First-principles data

compound & space group & system & functional & result \\
\hline
Ru$_{2}$SbAs$_{3}$ & Pm & - & r²SCAN & highest infrared-active longitudinal optical mode frequency 318 cm⁻¹ \\
CoAs$_{2}$F$_{12}$ & P$\bar{1}$ & - & r²SCAN+U+rVV10 & hole mass along the a-axis 17 mₑ \\
Cs2ZnTe2 & P4_2/mcm & - & PBEsol & particle flatness (Wulff model) 1; Wulff shape elongation 4.26; formation energy ΔE$_{f}$ for a 5 nm crystallite -0.825 eV atom⁻¹ \\
Zr$_{3}$MgN & Pm$\bar{3}$m & - & r²SCAN & T$_{c}$ (μ* = 0.10) 0.57 K; T$_{c}$ (μ* = 0.16) 0.00 K \\
BiCu2O2(AsO4) & Pnma & at 300 K & r²SCAN & median free path of the heat carriers 14 nm; median phonon group velocity (heat-carrying modes) 1.9 km s⁻¹; median relaxation time of heat-carrying phonons 8.2 ps \\
YHfCoAs2 & P63mc & - & r²SCAN & valence-band hole effective mass within the ab plane 0.43 mₑ; hole mass parallel to the c-axis 0.46 mₑ \\
Fe$_{5}$SiB$_{2}$(211) surface & I4/mcm & - & r²SCAN & specific surface energy 2.5 J/m² \\
Al$_{5}$CrTi$_{2}$ & P4/mmm & - & r²SCAN & heat of formation -0.4 eV atom⁻¹ \\
Sr2PdIrO6 & C2/m & at 600 K & r²SCAN & a-axis lattice thermal conductivity 2.3 W/mK; b-direction phonon thermal conductivity k$_{ph}$ 3.0 W/mK; c-axis lattice thermal conductivity 3.9 W/mK \\
Sc5Pd4In & P4/mmm & - & r²SCAN & Re(ε) at 633 nm -4.0; Im(ε) at 633 nm 9.5 \\
B20 RuGe & P213 & -2% uniaxial strain along [001] & PET-OMat-S (machine-learned potential) & volume per atom 15 Å3/atom \\
Zn$_{2}$CuF$_{8}$ & C2/m & at 300 K & r²SCAN & median free path of the heat carriers 12 nm; median phonon group velocity (heat-carrying modes) 2.3 km s⁻¹; median relaxation time of heat-carrying phonons 3.5 ps \\
Au$_{2}$Ca$_{5}$ & C2/c & -3.6% uniaxial strain along [010], other dimensions held & WC & mean density of states in a window of roughly ±0.4 eV centred on E$_{F}$ 0.817 states/eV per atom \\
H$_{6}$TeO$_{6}$ & P2$_{1}$/c & - & r²SCAN+rVV10 & volume per atom 9 Å3/atom \\
Ga$_{2}$BaAs & Cm & - & r²SCAN+rVV10 & occupation n_5p per Ba atom 5.9; centroid of the occupied Ba 5p PDOS (E$_{F}$ = 0) -13.94 eV; occupation n_4s per Ga atom 1.2; centroid of the occupied Ga 4s PDOS (E$_{F}$ = 0) -6.40 eV; occupation n_4p per Ga atom 2.2; occupation n_4s per As atom 1.6 \\
Ac2GaAlO6 & P4/mmm & - & r²SCAN & volume per atom 12 Å3/atom \\